Computed values

* tetragonal Ca4AsS2Cl (I4/mmm, #139): r2SCAN shifted to the HSE06 gap refractive index at 589 nm (across c) 2.45, refractive index at 589 nm (along c) 2.55